Simulation summary

## Ca2Zn4In3Ga (space group P-4m2)
r²SCAN results
computed electronic band gap: 0.00 eV

## orthorhombic disilicon dinitride oxide (space group Aea2)
r²SCAN results
computed electronic band gap: 5.60 eV

## Mg3Ga (space group Pm-3m)
HSEsol results
computed electronic band gap: 0.00 eV

## orthorhombic BaSr3SbBr5 (space group Imm2)
HSE06 results
computed electronic band gap: 2.11 eV

## C29H33BNO2P (space group P1)
HSE06 results
computed electronic band gap: 4.38 eV

## monoclinic ordered MgSiP1.5As0.5 (space group C2)
DD-r2SCANH results
computed electronic band gap: 2.16 eV

## trigonal CsAgRuCl6 (space group P312)
CAM-B3LYP results
computed electronic band gap: 1.96 eV

## orthorhombic Ba2HgIn (space group Immm)
HSE06 results
computed electronic band gap: 0.00 eV

## InGa4AlAs6 (space group Pmm2), on the lattice of InGa4AlP6
HSE06 results
computed electronic band gap: 1.83 eV

## Nb5RuGe2 (space group P-4m2)
rev-vdW-DF2 results
computed electronic band gap: 0.00 eV

## tetragonal Ra2CuScO4 (space group P4/mmm)
HSE06 results
computed electronic band gap: 3.65 eV

## ZnGeO2 (space group P212121)
r²SCAN results
computed electronic band gap: 2.72 eV

## orthorhombic zirconium oxide (space group Pca21)
evGW0 results
computed electronic band gap: 6.04 eV
experimental value: ZrO2 (phase not stated): band gap 5.8 eV (indirect)

## Ga3AlN4 (space group Pm)
HSE06 results
computed electronic band gap: 3.72 eV
experimental value: Al0.25Ga0.75N (alloy): optical gap 4.2 eV (film, nanostructure, 10 K, approximate absorption edge, waveguide layer in GaN quantum dot heterostructure, photoluminescence excitation)

## orthorhombic ordered Na0.75Li0.25Br (space group Cmmm)
HSE06 results
computed electronic band gap: 5.61 eV

## trigonal LiSrYMg3N4 (space group P3m1)
HSE06 results
computed electronic band gap: 2.61 eV